Computed values

## Sr6ScAl(BO3)6 in R-3, substitutional Si on the B site, in the growth environment that most promotes this defect
r2SCAN with HSE06 band edges results
remark: further charges may be stable
energy of defect formation with the Fermi level at the gap centre: 0.75 eV

## Ga5As3S3 in Pmm2, substitutional O on the As site, Wyckoff position 1c at (0.5, 0, 0.26), growth conditions giving the defect its lowest formation energy
r2SCAN with HSE06 band edges results
energy of defect formation with the Fermi level at the gap centre: 2.06 eV